Simulation summary

| formula | symmetry | method | cell volume [Å³] | number of atoms in the cell |
|---|---|---|---|---|
| RbKAs₂F₈ | C2 | r²SCAN | 428.2 | 24 |
| Ba₂SrLa₃N₃O₃ | Cm | MACE-MPA-0+D3(BJ) (machine-learned potential) | 455.8 | 24 |